Simulation summary

- AuAgIn3Sn in Pmm2, #25: r²SCAN (remark: doubtful) mixing energy relative to AuAgIn4 and AuAgSn4 in the P4/mmm structure -6.471 meV per atom